{"formula": "GaAuMg", "sg": "Pnma", "xc": "r2SCAN meta-GGA", "heat of formation [eV per atom]": -0.44}
{"formula": "orthorhombic Fe3Al2Si4(010) deposited on orthorhombic Sr3GeO(100)", "xc": "r2SCAN+rVV10", "shortest nearest-neighbour distance across the interface [Å]": 2.55}
{"formula": "C7H10B2O5", "sg": "P-1", "xc": "r2SCAN + SOC", "SOC-induced valence-band spin splitting [meV]": 0.00, "spin-splitting parameter α of the valence band [eV Å]": 0.00, "spin splitting Δ_CB [meV]": 0.00, "spin-splitting parameter α of the conduction band [eV Å]": 0.00}
{"formula": "BaGe7N10", "sg": "Pc", "xc": "DFT (PBEsol)", "remark": "without LO-TO splitting", "top zone-centre optical mode [cm^-1]": 949}
{"formula": "AuNiCa2", "sg": "Amm2", "xc": "r2SCAN meta-GGA", "mean Bader atomic volume of calcium [Å3]": 15.2, "mean Bader atomic volume of nickel [Å3]": 28.6, "mean Bader atomic volume of gold [Å3]": 35.1}
{"formula": "CuK7O4", "sg": "Imm2", "xc": "MACE-MPA-0 (machine-learned potential)", "remark": "doubtful: it relaxed to a cell whose proportions differ from the given one's by over 8%", "V/N [Å^3/atom]": 24.6}
{"formula": "GaAl(BO3)2", "sg": "R-3", "case": "(01-12) surface, ending in half a plane of O over half a plane of B2O2, half a plane of O and GaAl, from the bulk band edges", "xc": "HSE06 hybrid DFT", "valence band maximum below the vacuum level [eV]": 9.70}
{"formula": "WTaHf", "sg": "Imma", "xc": "r2SCAN meta-GGA", "elastic stiffness C11 [GPa]": 309, "elastic stiffness C12 [GPa]": 138, "elastic stiffness C13 [GPa]": 165, "elastic stiffness C22 [GPa]": 259, "elastic stiffness C23 [GPa]": 158, "elastic stiffness C33 [GPa]": 277}
{"formula": "MoAlIn2O6", "sg": "R3", "xc": "r2SCAN+U", "remark": "without LO-TO splitting", "top zone-centre optical mode [cm^-1]": 668}
{"formula": "CuAs", "sg": "P-3m1", "xc": "rMS-RPBEl", "heat of formation [eV per atom]": 0.11}
{"formula": "NiCu7Zn4", "sg": "P-1", "xc": "r2SCAN meta-GGA", "bulk resistivity times mean free path along the axis where the product is largest [×10⁻¹⁶ Ω m²]": 9.08}
{"formula": "NiB on Ga2AsSb(001)", "xc": "r2SCAN meta-GGA", "areal energy density of the interface [J/m^2]": 0.85}
{"formula": "SnZnPt", "sg": "Pnma", "xc": "r2SCAN meta-GGA", "intraband plasma frequency [eV]": 6.35, "RMS Fermi velocity [×10⁵ m/s]": 9.17, "interconnect figure of merit ρλ [×10⁻¹⁶ Ω m²]": 11.8, "minimum unscreened plasma frequency [eV]": 6.01, "highest plasma frequency ω_p in any direction [eV]": 6.93, "best-axis ρλ [×10⁻¹⁶ Ω m²]": 10.2}
{"formula": "AgCuF6", "sg": "P312", "xc": "r2SCAN shifted to the HSE06 gap", "theoretical blueshift of the absorption onset from the bandgap [eV]": 0.69, "direct absorption edge (α = 10 μm⁻¹) [eV]": 3.13, "α_dir(589 nm) [per μm]": 0.00, "maximum theoretical PV efficiency for a 0.5-micrometer-thick absorber (direct absorption only) [%]": 3.7}
{"formula": "Bi2Hg4Rb3", "sg": "C2/m", "xc": "DFT (PBEsol)", "mass per unit volume [g/cc]": 7.34, "signed distance to the hull of all other phases (positive above) [meV/atom]": -10, "DOS at E_F [per eV per atom]": 0.10}
{"formula": "ordered Na0.5Li0.5CuBr2", "sg": "I222", "xc": "DFT-LDA", "m_h* (harmonic average over directions) [m₀]": 1.727}
{"formula": "Dy2O6S", "sg": "C2/c", "xc": "r2SCAN meta-GGA", "b-axis electron effective mass [m₀]": 0.72, "m_e* (3° from [001]) [m₀]": 0.95, "m_e* (3° from a*) [m₀]": 3.0}
{"formula": "W3HfSe7Te", "sg": "P3m1", "xc": "r2SCAN+D3(BJ)", "heat of formation [eV per atom]": -0.68}
{"formula": "In2Mn3Cl8", "sg": "C2/m", "xc": "r2SCAN+U+rVV10", "vibrational free energy F_vib at T = 50 K [meV/atom]": 24, "vibrational free energy F_vib at T = 100 K [meV/atom]": 18, "vibrational free energy F_vib at T = 200 K [meV/atom]": -8, "vibrational free energy F_vib at T = 298 K [meV/atom]": -44, "vibrational free energy F_vib at T = 600 K [meV/atom]": -201, "vibrational free energy F_vib at T = 1000 K [meV/atom]": -467}
{"formula": "Au5Ag3", "sg": "Cmmm", "xc": "r2SCAN meta-GGA", "real part of the dielectric constant at a wavelength of 633 nm": -14, "imaginary permittivity ε″ at 633 nm": 2.2}
{"formula": "CdPbTeO6", "sg": "P312", "xc": "LAK", "electron band mass [m₀]": 0.22}
{"formula": "Co2ZnSe4", "sg": "Fd-3m", "xc": "r2SCAN meta-GGA", "Zn 3d orbital occupancy per atom": 10, "mean energy of the filled zinc 3d states measured from the valence band edge [eV]": -7.31, "Co 3d orbital occupancy per atom": 7.7, "mean energy of the filled cobalt 3d states measured from the valence band edge [eV]": -1.77, "Se 4p orbital occupancy per atom": 4.6, "mean energy of the filled selenium 4p states measured from the valence band edge [eV]": -3.55}
{"formula": "SiAsS", "sg": "P-1", "xc": "r2SCAN+rVV10", "theoretical minimum direct energy gap [eV]": 2.02}
{"formula": "Sr4GeTe5", "sg": "I4/mmm", "xc": "GW (G0W0@HSE06)", "theoretical VBM–CBM gap [eV]": 1.68}
{"formula": "orthorhombic V2B3(010) deposited on B3 aluminum antimonide (110)", "xc": "r2SCAN+rVV10 with HSE06 band edges", "remark": "this method failed a lab check: a barrier's change between two metals on one substrate", "electron injection barrier [eV]": 1.02, "hole injection barrier [eV]": 0.54}
{"formula": "cubic gallium phosphide (110) deposited on orthorhombic SrN6(001)", "xc": "r2SCAN+rVV10", "work of separation W_sep [J/m^2]": 0.57, "shortest nearest-neighbour distance across the interface [Å]": 2.09, "dipole-induced potential shift at the interface [eV]": 0.11}
{"formula": "C10H12S4", "sg": "P-1", "xc": "r2SCAN+rVV10", "density of states effective mass for electrons [m₀]": 5.6, "effective density of states at the conduction band edge at 300 K [per cm³]": 3.4e+20, "gap to the next-higher conduction band [eV]": 0.67, "effective mass of holes [m₀]": 1.7, "density of states effective mass of holes [m₀]": 2.9, "effective DOS N_v (T = 300 K) [per cm³]": 1.2e+20}
{"formula": "Co2BaSi2", "sg": "I4/mmm", "xc": "r2SCAN meta-GGA", "mean Bader atomic volume of barium [Å3]": 25.5, "mean Bader atomic volume of cobalt [Å3]": 15.1, "mean Bader atomic volume of silicon [Å3]": 18.9}
{"formula": "ordered Hg0.2Mg0.8S", "sg": "I-4m2", "xc": "DFT (PBEsol)", "K_0 [GPa]": 58}
{"formula": "HfRh4Al3", "sg": "R-3m", "xc": "r2SCAN meta-GGA", "elastic stiffness C11 [GPa]": 305, "elastic stiffness C12 [GPa]": 165, "elastic stiffness C13 [GPa]": 149, "elastic stiffness C33 [GPa]": 322, "elastic stiffness C44 [GPa]": 46.7, "elastic stiffness C14 [GPa]": -40.2}
{"formula": "ZnScSb2", "sg": "Cm", "xc": "r2SCAN meta-GGA", "intraband plasma frequency [eV]": 5.31, "RMS Fermi velocity [×10⁵ m/s]": 7.73, "interconnect figure of merit ρλ [×10⁻¹⁶ Ω m²]": 14.5, "minimum unscreened plasma frequency [eV]": 3.51, "highest plasma frequency ω_p in any direction [eV]": 6.65, "best-axis ρλ [×10⁻¹⁶ Ω m²]": 9.61}
{"formula": "chlorosodalite (Al3Na4Si3O12Cl)", "xc": "r2SCAN meta-GGA", "remark": "signs depend on the cell's orientation", "Pockels coefficient r41 [pm/V]": -0.11}